Simulation summary

formula, space group, system, theory, result
Ag8InAl7Te16, I-4, -, HSEsol, formation energy -0.45 eV/atom
Sr2In2O5, C2/m, "O_i center, in the growth limit that most favours this defect", r²SCAN with HSE06 band edges, defect formation energy with E_F halfway between the VBM and CBM 1.97 eV
Ti3AlC2, P63/mmc, (10-11) slab, r²SCAN, surface formation energy 2.31 J/m²
Ti4N3, Cmmm, -, r²SCAN, vibrational contribution to the free energy at 50 K 72 meV/atom; vibrational contribution to the free energy at 100 K 72 meV/atom; vibrational contribution to the free energy at 200 K 66 meV/atom; vibrational contribution to the free energy at 298 K 54 meV/atom; vibrational contribution to the free energy at 600 K -19 meV/atom; vibrational contribution to the free energy at 1000 K -171 meV/atom
Dy3Ga5O12 garnet, -, -, r²SCAN, m_e* 0.34 m_0
Sc5Si3, P63/mcm, -, r²SCAN0, V/N 19.5 Å^3/atom
Ca3IrCu2, Pnma, -, r²SCAN, NN Ir–Cu separation 2.44 Å; NN Ca–Ir separation 2.91 Å
SrPd2CdAl, I-4m2, -, LDA, formation energy -0.56 eV/atom